* CrFeP in Pnma, no. 62: r2SCAN unit cell volume (Z = 4) 137.4 Å³, volume per atom 11.45 Å³
* SnC in P63mc: LDA unit cell volume 121.8 Å³, number of atoms in the cell 8
* Hf2SnSiO8 in Imm2, no. 44: r2SCAN unit cell volume 267.8 Å³, number of formula units Z 2
* TiAg in Pmma, no. 51: EAM (force field) unit cell volume (Z = 2) 70.95 Å³, volume per atom 17.74 Å³
* TiTe5 in Cmcm, no. 63: rev-vdW-DF2 unit cell volume 756.0 Å³, number of atoms in the cell 24, volume per atom 31.50 Å³
* LuGaO3 in P63cm, no. 185: r2SCAN unit cell volume (30 atoms) 357.0 Å³, volume per atom 11.90 Å³
* Ba3Nb2VO9 in P-3m1: r2SCAN unit cell volume (Z = 1) 203.4 Å³, volume per atom 13.56 Å³
* Ba3Fe2TeO9 in P63mc, no. 186: r2SCAN+U unit cell volume (30 atoms) 413.1 Å³
* Tl2NbIO6 in R3m, no. 160: BEEF-vdW unit cell volume (hexagonal axes) 514.7 Å³, number of atoms in the cell 30
* Sr4Pt2Cu in R-3m, no. 166: r2SCAN unit cell volume (hexagonal axes) 597.7 Å³, number of formula units Z 3
* Sn4Se3S3 in P2/m, no. 10: LDA unit cell volume 230.5 Å³, number of formula units Z 1
* Ti2VNi in P4/mmm, no. 123: mBEEF unit cell volume 56.07 Å³, number of formula units Z 1
* Ag2InAlSe4 in I-4, no. 82: WC unit cell volume 419.9 Å³, number of formula units Z 2
* WMo3 in Cmmm: HSE06 unit cell volume 124.2 Å³, number of formula units Z 2
* Ba2Fe2GeO7 in Cc: r2SCAN+U unit cell volume (48 atoms) 774.2 Å³
* Cs2K4WO6 in P-3m1, no. 164: r2SCAN unit cell volume (13 atoms) 274.9 Å³
* GeSi2O6 in C222, no. 21: PBEsol unit cell volume 267.6 Å³, number of formula units Z 2, volume per atom 14.86 Å³
* pyrite-type nickel diarsenide in Pa-3, no. 205: PW91 unit cell volume 195.6 Å³, number of formula units Z 4
* Co2In in P63/mmc: r2SCAN unit cell volume 86.33 Å³, number of atoms in the cell 6, volume per atom 14.39 Å³
* NaTaWN4 in P-1, no. 2: r2SCAN unit cell volume (Z = 4) 373.2 Å³
* AgAuAl2O4 in P-6m2: r2SCAN+D3(BJ) unit cell volume (8 atoms) 87.45 Å³
* Co4GeSi3 in R3: r2SCAN unit cell volume (hexagonal axes) 263.2 Å³, number of atoms in the cell 24
* CaNiZn in Pnma: r2SCAN unit cell volume 218.0 Å³, number of formula units Z 4, volume per atom 18.17 Å³
* LaSeO3Cl in P21/m: PBEsol unit cell volume (12 atoms) 276.7 Å³
* KInF4 in Cmcm: r2SCAN unit cell volume (Z = 4) 416.6 Å³
* Co2TiSnO6 in R3, no. 146: PBEsol unit cell volume (hexagonal axes, 30 atoms) 317.4 Å³, volume per atom 10.58 Å³
* potassium hydrosulfide (KHS) in Pmc21, no. 26: PBEsol unit cell volume (Z = 4) 368.1 Å³
* GaAl4BN6 in Cm, no. 8: PBEsol unit cell volume 235.2 Å³, number of formula units Z 2
* AlAu2Cu9 in P-3m1, no. 164: MACE-MPA-0 (machine-learned potential) unit cell volume (Z = 1) 159.1 Å³, volume per atom 13.26 Å³
* ZrTaNi2Ge4 in P4mm, no. 99: PBEsol unit cell volume (8 atoms) 120.9 Å³
* HgZn5S6 in Pm, no. 6: PET-OMat-S (machine-learned potential) unit cell volume 254.5 Å³, number of atoms in the cell 12
* SrP2O6 in C2: r2SCAN unit cell volume (Z = 2) 254.7 Å³